Computed values

Formula; Symmetry; Case; Method; Remark; Average lattice thermal conductivity at room temperature (BTE, r2SCAN) with the atomic mass of one element changed [W m-1 K-1]; Lattice thermal conductivity along the most conductive direction at room temperature (BTE, r2SCAN, atomic mass of one element changed) [W m-1 K-1]; r2SCAN BTE phonon thermal conductivity κph in the direction of poorest heat conduction at room temperature, with one element assigned a different mass [W m-1 K-1]; Lattice thermal conductivity anisotropy κ_max/κ_min at room temperature with one element's mass changed (BTE, r2SCAN); κ_lat (avg., isotopically pure, 300 K, r2SCAN-BTE, mass of one element modified) [W m-1 K-1]; r2SCAN phonon thermal conductivity in the a direction at room temperature from Boltzmann transport theory with one element's mass artificially altered [W m-1 K-1]
MgVS2; R-3m, no. 166; temperature: 300, mass of: V, mass: 24.3; Boltzmann equation in r2SCAN+rVV10, with V's mass set to 24.3; without scattering by spins; 19.14; 19.63; 18.14; 1.08; 20.00; 19.63